First-principles data

C14H13AgF6N5P [P-1]
functional: r2SCAN+rVV10
silver 4d occupation number per atom: 9.8
silver 4d band centre (filled states only, valence band top at zero): -1.97 eV
carbon 2p occupation number per atom: 2.7
carbon 2p band centre (filled states only, valence band top at zero): -5.43 eV
phosphorus 3p occupation number per atom: 0.8
phosphorus 3p band centre (filled states only, valence band top at zero): -8.27 eV

MgPd2ZnGa [P21/m, monoclinic]
functional: r²SCAN
Re(ε) at 633 nm: -8.9
dielectric loss factor ε″ at 633 nm wavelength: 12

C2H9GaN2 [Cc, monoclinic]
functional: r2SCAN+rVV10
hole effective mass along c: 0.65 m_e
mh* normal to the bc plane: 18 m_e

Tl2CaMgBr6 [R-3]
functional: r2SCAN+rVV10
effective mass of electrons: 0.70 m_e

LiAgTe6 [P1, triclinic]
functional: r2SCAN+rVV10
theoretical density: 6.19 g/cm3
energy relative to competing phases: 61 meV/atom
cohesive energy: 2.65 eV atom⁻¹

BaV(PO4)2 [P-1, triclinic]
functional: r2SCAN+U
stiffness coefficient c11: 124 GPa
stiffness coefficient c12: 3.8 GPa
stiffness coefficient c13: 33.1 GPa
stiffness coefficient c22: 98.7 GPa
stiffness coefficient c23: 25.3 GPa
stiffness coefficient c33: 77.0 GPa

SrPdCuAl [R3m, rhombohedral]
functional: r²SCAN
main component Vzz of the EFG tensor at Sr: -8.49 ×10²¹ V/m²
(Vxx − Vyy)/Vzz at the Sr site: 0.00
magnitude of the Sr quadrupole coupling constant: 62.6 MHz
highest Sr NQR frequency: 10.4 MHz
main component Vzz of the EFG tensor at Pd: 8.94 ×10²¹ V/m²
(Vxx − Vyy)/Vzz at the Pd site: 0.00

TiFeIr6 [P4/mmm, tetragonal]
functional: r²SCAN
DOS(EF) (with SOC): 0.75 per eV per atom
cohesive energy with SOC: 6.38 eV atom⁻¹